Ba4Bi2Sb2O11 [#6] | r2SCAN meta-GGA | magnetic moment 0.00 μB per formula unit